First-principles data

Within r²SCAN, Mo3ReSi8 (Pmn21) is found to have a magnetic moment of 0.00 μB/formula unit.
CoCu (P$\bar{6}$m2, hexagonal) was studied in GGA-PBEsol, where its magnetic moment equals 1.56 μB/formula unit.
Within r2SCAN+rVV10, IrSbSe4 (P21/c) is found to have a total magnetic moment of 0.00 μB per formula unit.
Within r²SCAN, La4Al3O10 (I4/mmm) is found to have a magnetic moment per formula unit of 0.00 μB.
Pr$_3$TiSb$_5$ (P6$_3$/mcm, hexagonal) was studied in r²SCAN (remark: 4f moments left out), where its total magnetic moment per formula unit equals 0.00 μB.
Within GGA-PBEsol, Sr$_2$Rh$_2$Ru (Immm, orthorhombic) (remark: another spin order may be lower) is found to have a magnetic moment of 1.36 μB per formula unit.
Sc$_4$Fe$_3$RuIn$_4$ (Imm2, orthorhombic) was studied in BEEF-vdW (remark: another spin order may be lower), where its magnetic moment per formula unit equals 3.14 μB.
B2 FeAl was studied in HSE06+D3 (remark: in its own antiferromagnetic order), where its net moment per formula unit equals 0.00 μB.
Within r2SCAN+rVV10, TlLaTe2 (R-3m) is found to have a total magnetic moment of 0.00 μB/formula unit.
(POCl$_3$)(Cl$_2$) (Pc, monoclinic) was studied in r2SCAN+D4, where its magnetic moment equals 0.00 μB per formula unit.
B2 FeRh (Pm-3m) was studied in GGA-PBE, where its M$_{tot}$ per f.u. equals 4.23 Bohr magnetons.
Within r2SCANh, CaSiP$_2$ (Fdd2, orthorhombic) is found to have a total magnetic moment of 0.00 μB per formula unit.
Within r²SCAN, K$_3$CuF$_6$ (P2$_1$/c, monoclinic) is found to have a magnetic moment of 0.00 μB per formula unit.
BaCa2Y (P4/mmm) was studied in r²SCAN, where its total magnetic moment per formula unit equals 0.00 μB.
SrFe4Si2P2 (P4/mmm) was studied in r²SCAN, where its net magnetic moment equals 0.00 μB per formula unit.
Within r2SCAN+U, BaCaFeF$_7$ (P2$_1$/c, monoclinic) is found to have a total magnetic moment of 0.00 μB per formula unit.
CuHf (Pm$\bar{3}$m, cubic) was studied in LDA (remark: doubtful), where its magnetic moment equals 0.00 μB/formula unit.
Within r2SCAN+U+rVV10, MnOCl (P21/m) is found to have a total spin moment of 0.00 μB/formula unit.
Within r²SCAN, Ce$_3$Co$_8$P$_6$ (Amm2, orthorhombic) (remark: the magnetic order is undecided) is found to have a total spin moment of 3.54 μB per formula unit.
Mn$_2$FeO$_6$ (Pc, monoclinic) was studied in r2SCAN+U, where its total spin moment equals 4.00 μB per formula unit.
Within r²SCAN, BaSn2Sb2 (R-3m) is found to have a total spin moment of 0.00 μB/formula unit.
Within vdW-DF-cx, 1T-GeS$_2$ is found to have a magnetic moment of 0.00 μB/formula unit.
Within GGA-PBEsol, Co$_4$Pd$_6$Pt$_4$Be (I4/mmm, tetragonal) (remark: the magnetic order is undecided) is found to have a total magnetic moment of 9.20 μB per formula unit.
Within LAK, Pt$_2$B (P6$_3$/mmc, hexagonal) is found to have a total magnetic moment of 0.00 μB per formula unit.